The (01-12) surface of Sr3(AsO4)2 in R-3m (ending in O over Sr, O and As, from the bulk band edges) was studied in r²SCAN, where its surface ionization potential equals 6.72 eV.
AlV₈Nb₃ in No. 156 was studied in r²SCAN, where its perceptual lightness L* equals 82, its CIELAB a* equals 0.00, its yellowness (b*) equals 1 and its CIELAB chroma equals 1.
Within r2SCAN+rVV10, the orthorhombic Nb₂B₃(010)/orthorhombic MgB₄(101) interface (remark: this method failed a lab check: work of separation) is found to have a work of separation (WoS) of 2.90 J m-2.
CaBa₈(100) in No. 139 (t_film = 12.8 Å) was studied in HSE12s (remark: doubtful: the cells may differ in a second way, such as a distortion that only some of them made, so their differences needn't come from the stated change), where its N(E) within ~0.2 eV of E_F equals 1.532 states/eV per atom.